First-principles data

Calculations on AlB2-type CrB2 (P6/mmm) with PBEsol yield a cell volume of 22.12 Å³ and a number of formula units Z of 1.

Calculations on LuAuGe (P63mc) with LDA yield a unit-cell volume of 113.8 Å³, a number of atoms in the cell of 6 and a volume per atom of 18.97 Å³.

With MACE-MPA-0 (machine-learned potential), we obtain for Au3CdSn (P3m1) a conventional cell volume of 110.5 Å³, a number of formula units Z of 1 and a volume per atom of 22.10 Å³.

Calculations on MgZrN2 (I41/amd) with HSE06 yield a unit-cell volume (16 atoms) of 181.4 Å³ and a volume per atom of 11.34 Å³.

Calculations on Pt2BrCl5I2 (Cm) with PET-OMAD-S+D3(BJ) (machine-learned potential) yield a unit cell volume of 466.2 Å³, a number of formula units Z of 2 and a volume per atom of 23.31 Å³.

With N12, we obtain for In2Ga3As3Bi2 (R3m) a cell volume V (hexagonal axes) of 858.3 Å³, a number of atoms in the cell of 30 and a volume per atom of 28.61 Å³.

With rigid-ion Morse (force field), we obtain for Sn4Si3GeO16 (Pmm2) a cell volume of 247.9 Å³ and a number of formula units Z of 1.

With r2SCAN, we obtain for ScTi2P (Cmcm) a cell volume (16 atoms) of 273.3 Å³.

Calculations on Ti3Nb3Sn2 (C2221) with PBE yield a unit-cell volume of 589.1 Å³ and a number of formula units Z of 4.

Calculations on La2S2BrI (Pmm2) with r2SCAN+D4 yield a unit-cell volume of 214.8 Å³ and a number of formula units Z of 1.

Calculations on BaAu2GeTe4 (I222) with PBEsol (remark: doubtful: it relaxed to a cell whose proportions differ from the given one's by over 8%) yield a volume of the conventional unit cell (Z = 2) of 501.6 Å³.

Calculations on Cu4Ag4Al (Cm) with PET-OMat-S (machine-learned potential) yield a unit cell volume (Z = 2) of 267.2 Å³.